DFT results

Q: What does r2SCAN+rVV10 give for rhombohedral IGZO(11-20) with an orthorhombic disilicon dinitride oxide (100) overlayer, lattice match 2?
A: The minimum interfacial distance is 1.61 Å.

Task: estimate the r2SCAN+rVV10 result for Fm-3m Ca(100) on Cmcm SnSe(010).
Answer: minimum interfacial distance 2.81 Å and interfacial dipole -0.95 eV

Task: estimate the r2SCAN+rVV10 result for cubic magnesium oxide (100) with a cubic protactinium nitride (111) overlayer.
Answer: minimum interfacial distance 2.62 Å and interfacial dipole 1.93 eV

Q: What does r2SCAN+rVV10 give for indium monoselenide (0001) [P6_3/mmc] with a cubic bismuth ruthenate (111) overlayer?
A: The minimum interfacial distance is 2.98 Å and the interfacial dipole is -0.212 eV.

Q: What does r2SCAN+rVV10 give for I41md NbP(101) on Pnma TaVO5(010)?
A: The minimum interfacial distance is 2.08 Å and the interfacial dipole is -1.63 eV.

Task: estimate the r2SCAN+rVV10 result for cubic indium arsenide (111)A with a hexagonal tungsten mononitride (0001) overlayer.
Answer: minimum interfacial distance 2.50 Å and interfacial dipole 1.16 eV

Task: estimate the r2SCAN+rVV10 result for cubic boron arsenide (100) with a tetragonal dimolybdenum nitride (001) overlayer.
Answer: minimum interfacial distance 1.56 Å and interfacial dipole -1.07 eV

Task: estimate the r2SCAN+rVV10 result for cubic silicon(100) with a monoclinic aluminum niobate (20-1) overlayer, lattice match 2.
Answer: minimum interfacial distance 1.73 Å

Task: estimate the r2SCAN+rVV10 result for hexagonal cadmium selenide (11-20) with an orthorhombic dinickel germanide (100) overlayer.
Answer: minimum interfacial distance 2.37 Å and interfacial dipole -0.02 eV

Q: What does r2SCAN+rVV10 give for rhombohedral cuprous ferrite (01-12) with a cubic silver(110) overlayer?
A: The minimum interfacial distance is 2.28 Å and the interfacial dipole is -0.598 eV.

Task: estimate the r2SCAN+rVV10 result for tetragonal Ga2AsP(100) [zincblende (110)] with a tetragonal Zr3Te(100) overlayer.
Answer: minimum interfacial distance 2.53 Å and interfacial dipole -1.27 eV

Task: estimate the r2SCAN+rVV10 result for cubic aluminum antimonide (111)B with a tungsten(111) [Im-3m] overlayer, lattice match 3.
Answer: minimum interfacial distance 2.63 Å and interfacial dipole -1.03 eV

Task: estimate the r2SCAN+rVV10 result for tetragonal barium trisulfide (001) with a cubic niobium nitride (100) overlayer.
Answer: minimum interfacial distance 2.40 Å and interfacial dipole -1.63 eV